Sc2S3 (scandium sulfide) [No. 71]; r2SCAN; min. optical phonon freq. at Γ (imag. as negative): 129.2 cm⁻¹; mean coefficient of linear thermal expansion at room temperature: 9.247 10⁻⁶/K; heat-capacity-weighted average of the mode Grüneisen parameters at room temperature: 0.990; heat capacity C_p at room temperature: 112.85 J/(mol K); entropy at 298.15 K: 131.45 J/(mol K); vs lab value: Sc2S3 (Fddd): standard entropy 29.5 cal/(mol K) (298 K)
intermetallic VFeCoGa [No. 216], +1.6% uniaxial strain along [001]; PBEsol+DMFT; coefficient of the T-linear term in the electronic heat capacity: 25.276 mJ/(mol K²)
BaLaCuSe2S [Cmcm]; r2SCAN+rVV10; molar heat capacity at constant volume at 50 K: 62.4 J/(mol K); molar heat capacity at constant volume at 100 K: 110.4 J/(mol K); molar heat capacity at constant volume at 200 K: 137.4 J/(mol K); molar heat capacity at constant volume at 298 K: 144.0 J/(mol K); molar heat capacity at constant volume at 600 K: 148.2 J/(mol K); molar heat capacity at constant volume at 1000 K: 149.4 J/(mol K)
LaRh2As2 (lanthanum rhodium arsenide) [No. 129]; r2SCAN; energy above the convex hull: 0.0 meV per atom; crystal binding energy relative to isolated atoms: 5.18 eV atom⁻¹; Fermi-level density of states: 0.52 per eV per atom; unrenormalized Sommerfeld coefficient γ_0: 6.15 mJ/(mol K²); volumetric mass density: 8.81 g cm⁻³
intermetallic Hf2Al3 [No. 83]; r2SCAN; energy above the convex hull: 57 meV per atom; crystal binding energy relative to isolated atoms: 5.14 eV atom⁻¹; Fermi-level density of states: 0.47 per eV per atom; unrenormalized Sommerfeld coefficient γ_0: 5.55 mJ/(mol K²); volumetric mass density: 8.08 g cm⁻³; spin-orbit-corrected formation energy per atom: -0.443 eV atom⁻¹; vs lab value: Hf2Al3 (Fdd2): density 8.036 g/cm³ (X-ray)
intermetallic Zr3TiCo3 [No. 12]; r2SCAN; energy above the convex hull: 119 meV per atom; crystal binding energy relative to isolated atoms: 5.31 eV atom⁻¹; Fermi-level density of states: 0.71 per eV per atom; unrenormalized Sommerfeld coefficient γ_0: 11.69 mJ/(mol K²); volumetric mass density: 7.20 g cm⁻³
CaFeOSe [No. 36]; r2SCAN; phonon entropy at 50 K: 11.2 J/(mol K); phonon entropy at 100 K: 37.6 J/(mol K); phonon entropy at 200 K: 83.2 J/(mol K); phonon entropy at 298 K: 116.8 J/(mol K); phonon entropy at 600 K: 181.6 J/(mol K); phonon entropy at 1000 K: 231.6 J/(mol K)
TiNiSb (titanium nickel antimonide) [No. 186]; PBEsol+DMFT; coefficient of the T-linear term in the electronic heat capacity: 5.922 mJ/(mol K²)
Sr3TiIrO7 (strontium titanium iridium oxide) [No. 107]; r2SCAN; energy above the convex hull: 22 meV per atom; crystal binding energy relative to isolated atoms: 5.79 eV atom⁻¹; Fermi-level density of states: 0.16 per eV per atom; unrenormalized Sommerfeld coefficient γ_0: 4.4 mJ/(mol K²); volumetric mass density: 6.51 g cm⁻³; spin-orbit-corrected formation energy per atom: -2.717 eV atom⁻¹
V3CoIr6 [P21/m]; r2SCAN; energy above the convex hull: 58 meV per atom; crystal binding energy relative to isolated atoms: 6.61 eV atom⁻¹; Fermi-level density of states: 0.57 per eV per atom; unrenormalized Sommerfeld coefficient γ_0: 13.5 mJ/(mol K²); volumetric mass density: 16.76 g cm⁻³; spin-orbit-corrected formation energy per atom: -0.456 eV atom⁻¹
TiTaC (titanium tantalum carbide) [No. 11]; PBEsol+DMFT; coefficient of the T-linear term in the electronic heat capacity: 6.306 mJ/(mol K²)
SrZrN2 (strontium zirconium nitride) [No. 166]; PET-OMAD-S (machine-learned potential); entropy at 298.15 K: 88.32 J/(mol K)
HfNbN2 (hafnium niobium nitride) [No. 187], 1 + 1 superlattice; PBEsol+DMFT; coefficient of the T-linear term in the electronic heat capacity: 3.068 mJ/(mol K²)
Al7BN8 [Cm]; r2SCAN; phonon entropy at 50 K: 2 J/(mol K); phonon entropy at 100 K: 14 J/(mol K); phonon entropy at 200 K: 77 J/(mol K); phonon entropy at 298 K: 152 J/(mol K); phonon entropy at 600 K: 357 J/(mol K); phonon entropy at 1000 K: 542 J/(mol K)
AlNi7P2Sb2 [No. 139]; r2SCAN; energy above the convex hull: 89 meV per atom; crystal binding energy relative to isolated atoms: 4.37 eV atom⁻¹; Fermi-level density of states: 0.27 per eV per atom; unrenormalized Sommerfeld coefficient γ_0: 7.7 mJ/(mol K²); volumetric mass density: 7.13 g cm⁻³; spin-orbit-corrected formation energy per atom: -0.369 eV atom⁻¹
intermetallic Co6LiZnGa4 [No. 139]; PBEsol+DMFT; coefficient of the T-linear term in the electronic heat capacity: 20.35 mJ/(mol K²)
La3Cu2Au [P-3m1]; r2SCAN; energy above the convex hull: 63 meV per atom; crystal binding energy relative to isolated atoms: 4.18 eV atom⁻¹; Fermi-level density of states: 0.73 per eV per atom; unrenormalized Sommerfeld coefficient γ_0: 10.38 mJ/(mol K²); volumetric mass density: 8.09 g cm⁻³; spin-orbit-corrected formation energy per atom: -0.360 eV atom⁻¹
C4H4O4 [No. 7]; r2SCAN+rVV10; molar heat capacity at constant volume at 50 K: 31 J/(mol K); molar heat capacity at constant volume at 100 K: 59 J/(mol K); molar heat capacity at constant volume at 200 K: 92 J/(mol K); molar heat capacity at constant volume at 298 K: 122 J/(mol K); molar heat capacity at constant volume at 600 K: 193 J/(mol K); molar heat capacity at constant volume at 1000 K: 240 J/(mol K)
O7TeThW [No. 14]; r2SCAN; molar heat capacity at constant volume at 50 K: 41 J/(mol K); molar heat capacity at constant volume at 100 K: 90 J/(mol K); molar heat capacity at constant volume at 200 K: 154 J/(mol K); molar heat capacity at constant volume at 298 K: 189 J/(mol K); molar heat capacity at constant volume at 600 K: 229 J/(mol K); molar heat capacity at constant volume at 1000 K: 242 J/(mol K)
intermetallic YMg2Au2 [No. 11]; r2SCAN; energy above the convex hull: 57 meV per atom; crystal binding energy relative to isolated atoms: 3.52 eV atom⁻¹; Fermi-level density of states: 0.42 per eV per atom; unrenormalized Sommerfeld coefficient γ_0: 4.95 mJ/(mol K²); volumetric mass density: 8.40 g cm⁻³; spin-orbit-corrected formation energy per atom: -0.666 eV atom⁻¹
La2SbTe3 [No. 129]; r2SCAN+rVV10; energy above the convex hull: 7 meV per atom; crystal binding energy relative to isolated atoms: 4.69 eV atom⁻¹; Fermi-level density of states: 0.16 per eV per atom; unrenormalized Sommerfeld coefficient γ_0: 2.28 mJ/(mol K²); volumetric mass density: 6.88 g cm⁻³; spin-orbit-corrected formation energy per atom: -1.564 eV atom⁻¹
STeZn2 [No. 8]; r2SCAN; phonon entropy at 50 K: 19.2 J/(mol K); phonon entropy at 100 K: 52.4 J/(mol K); phonon entropy at 200 K: 105.6 J/(mol K); phonon entropy at 298 K: 141.6 J/(mol K); phonon entropy at 600 K: 209.2 J/(mol K); phonon entropy at 1000 K: 259.6 J/(mol K)
SrCoNiP2 [C2]; PBEsol+DMFT; coefficient of the T-linear term in the electronic heat capacity: 12.495 mJ/(mol K²)
intermetallic Y4Ru3Pt [No. 123]; r2SCAN; energy above the convex hull: 21 meV per atom; crystal binding energy relative to isolated atoms: 5.70 eV atom⁻¹; Fermi-level density of states: 0.48 per eV per atom; unrenormalized Sommerfeld coefficient γ_0: 8.96 mJ/(mol K²); volumetric mass density: 8.93 g cm⁻³; spin-orbit-corrected formation energy per atom: -0.558 eV atom⁻¹
BaAuSF [Cmme]; r2SCAN; phonon entropy at 50 K: 26.8 J/(mol K); phonon entropy at 100 K: 62.8 J/(mol K); phonon entropy at 200 K: 116.8 J/(mol K); phonon entropy at 298 K: 153.2 J/(mol K); phonon entropy at 600 K: 220.8 J/(mol K); phonon entropy at 1000 K: 271.2 J/(mol K)
β-Al2Ca3N4; r2SCAN; molar heat capacity at constant volume at 50 K: 16.2 J/(mol K); molar heat capacity at constant volume at 100 K: 59.4 J/(mol K); molar heat capacity at constant volume at 200 K: 129.6 J/(mol K); molar heat capacity at constant volume at 298 K: 167.4 J/(mol K); molar heat capacity at constant volume at 600 K: 207.0 J/(mol K); molar heat capacity at constant volume at 1000 K: 217.8 J/(mol K)
TiCuSiP [P4/nmm], on the lattice of ZrCuSiP; PBEsol+DMFT; coefficient of the T-linear term in the electronic heat capacity: 3.068 mJ/(mol K²)
double perovskite O6Sr2TaY; r2SCAN, harmonic; high-to-low edge ratio of the lowest-lying vibrational band gap at the r2SCAN level (1 if no gap opens): 1.11; zero-point energy E_ZP from r2SCAN phonons: 55.9 meV per atom; DFT (r2SCAN) vibrational entropy at T = 298 K: 236 J/(mol K)
intermetallic Ta2PtPd [No. 38]; PBEsol+DMFT; coefficient of the T-linear term in the electronic heat capacity: 11.200 mJ/(mol K²)
Ca2Cu3InGa4 [P-4m2]; r2SCAN; energy above the convex hull: 48 meV per atom; crystal binding energy relative to isolated atoms: 3.31 eV atom⁻¹; Fermi-level density of states: 0.38 per eV per atom; unrenormalized Sommerfeld coefficient γ_0: 8.9 mJ/(mol K²); volumetric mass density: 5.92 g cm⁻³
Al2Cu2STe3 [No. 5]; r2SCAN+rVV10; phonon entropy at 50 K: 39.2 J/(mol K); phonon entropy at 100 K: 104.0 J/(mol K); phonon entropy at 200 K: 205.6 J/(mol K); phonon entropy at 298 K: 276.8 J/(mol K); phonon entropy at 600 K: 409.6 J/(mol K); phonon entropy at 1000 K: 510.4 J/(mol K)
intermetallic Ba2NiAl [No. 160], on the lattice of Ba2PtAl; PBEsol+DMFT; coefficient of the T-linear term in the electronic heat capacity: 12.288 mJ/(mol K²)